r2SCAN+rVV10 gives Cr2SiBi [P-1, no. 2] a cell volume V of 848.2 Å³ and a number of atoms in the cell of 48.
optB88-vdW predicts that ZrSSe [P3m1] has a cell volume V of 73.38 Å³ and a number of formula units Z of 1.
DFT (r2SCAN) gives Ti4PtAg [Cmmm] a cell volume V of 196.8 Å³, a number of formula units Z of 2 and a volume per atom of 16.40 Å³.
DFT (r2SCAN) predicts that CaYAgSe3 [C2/m, no. 12] has a cell volume V (24 atoms) of 598.3 Å³.